Simulation summary

With hybrid DFT (HSE06), we obtain for Ga4Al3NP6 in R3m, no. 160 a volume of the conventional unit cell (hexagonal axes) of 796.7 Å³ and a number of atoms in the cell of 42.
With DFT (r2SCAN), we obtain for Fr2CuF5 in P4/mmm, no. 123 a unit cell volume of 180.2 Å³ and a number of atoms in the cell of 8.
Calculations on CoNi3O4 in P2/m, no. 10 with rigid-ion Morse (force field) yield a unit cell volume of 74.20 Å³ and a number of atoms in the cell of 8.
With DFT-PBE, we obtain for Sr2TiBiO6 in P4/mmm, no. 123 a cell volume (Z = 1) of 145.2 Å³.
With DFT (r2SCAN), we obtain for spinel CdY2Se4 in Fd-3m, no. 227 a cell volume of 1616 Å³ and a number of formula units Z of 8.
With DFT (r2SCAN), we obtain for Pt2Te in P63/mmc, no. 194 a volume of the conventional unit cell of 117.4 Å³, a number of formula units Z of 2 and a volume per atom of 19.57 Å³.
With DFT-PBEsol, we obtain for 10H-zinc monosulfide a conventional cell volume (Z = 10) of 384.8 Å³ and a volume per atom of 19.24 Å³.
With DFT-PBE, we obtain for beryllium dihydride (BeH2) in I-42d, no. 122 a volume of the conventional unit cell (Z = 4) of 99.00 Å³ and a volume per atom of 8.250 Å³.
Calculations on iridium(IV) oxide (IrO2) in P42/mnm, no. 136 with DFT (LDA) yield a cell volume of 61.76 Å³ and a number of atoms in the cell of 6.
With PET-OMat-S (machine-learned potential), we obtain for LaCrGe3 in P63/mmc a conventional cell volume of 192.7 Å³ and a number of formula units Z of 2.
With r²SCAN+rVV10, we obtain for C16H14N2O in P-1, no. 2 a unit cell volume of 603.2 Å³ and a number of formula units Z of 2.
With DFT (r2SCAN), we obtain for Na2Sn2Se5 in Pbca a conventional cell volume (72 atoms) of 2082 Å³.
Calculations on Ca4Bi2O in P21/m, no. 11 with r²SCAN+rVV10 yield a unit cell volume of 400.8 Å³ and a number of formula units Z of 2.
With DFT-PBEsol, we obtain for Cs4SSe in P4/mmm a unit-cell volume (6 atoms) of 271.8 Å³.
With PET-MAD-S 1.6+D3(BJ) (machine-learned potential), we obtain for InAlP2 in Pmc21 a unit-cell volume of 181.2 Å³ and a number of formula units Z of 2.
With DFT (r2SCAN), we obtain for Na3SmTb2S6 in C2/m, no. 12 a conventional cell volume of 555.1 Å³ and a number of formula units Z of 2.
Calculations on Gd2OsB6 in Pbam, no. 55 with DFT (r2SCAN) yield a cell volume (Z = 4) of 393.8 Å³.
With DFT (r2SCAN), we obtain for YPTe in Pnma, no. 62 a unit cell volume of 598.1 Å³ and a number of atoms in the cell of 24.
With r²SCAN+D3(BJ), we obtain for distrontium stannate (Sr2SnO4) in Cmce, no. 64 a unit cell volume of 412.0 Å³ and a number of formula units Z of 4.
With DFT (r2SCAN), we obtain for Ni4AlGeSi2 in P1, no. 1 a cell volume (8 atoms) of 93.04 Å³ and a volume per atom of 11.63 Å³.
Calculations on Al2SeS in R3m with r²SCAN+D3(BJ) yield a unit cell volume (hexagonal axes, 12 atoms) of 278.5 Å³ and a volume per atom of 23.21 Å³.
With optPBE-vdW, we obtain for Ti4NiAg in P4/mmm, no. 123 a conventional cell volume of 96.58 Å³, a number of atoms in the cell of 6 and a volume per atom of 16.10 Å³.
With hybrid DFT (HSE06), we obtain for CaTiBr5 in C2/c, no. 15 a unit cell volume of 901.8 Å³ and a number of atoms in the cell of 28.
With SevenNet-l3i5+D3(BJ) (machine-learned potential), we obtain for GaAsSiTe in P3m1, no. 156 a conventional cell volume of 102.6 Å³ and a number of formula units Z of 1.